Simulation summary

| formula | symmetry | functional | result |
|---|---|---|---|
| cubic LiBC$_4$N$_4$ | P$\bar{4}$3m | r²SCAN | volume of the unit cell 164.9 Å³; number of formula units Z 1 |
| orthorhombic Sn$_3$MgO$_4$ | Amm2 | optB88-vdW | volume of the unit cell (16 atoms) 289.3 Å³ |
| hexagonal Ta$_5$Si$_3$ | - | GGA-PBEsol | unit cell volume 252.1 Å³; number of formula units Z 2 |
| rhombohedral AuCu$_5$Cl$_6$ | R3 | GGA-PBE | volume of the unit cell (hexagonal axes, 36 atoms) 753.2 Å³; volume per atom 20.92 Å³ |
| rhombohedral FePt | R$\bar{3}$m | EAM (force field) | cell volume (hexagonal axes, 6 atoms) 75.82 Å³; volume per atom 12.64 Å³ |
| Hf2Ti3Pt | R-3m | HSE | cell volume V (hexagonal axes) 330.2 Å³; number of atoms in the cell 18; volume per atom 18.34 Å³ |
| hexagonal K$_6$ZnS$_4$ | P6$_3$mc | r2SCAN+rVV10 | volume of the conventional unit cell 620.2 Å³; number of atoms in the cell 22; volume per atom 28.19 Å³ |
| tetragonal Cu$_5$TeS$_4$ | I4/mmm | r2SCAN+rVV10 | volume of the conventional unit cell 310.8 Å³; number of formula units Z 2 |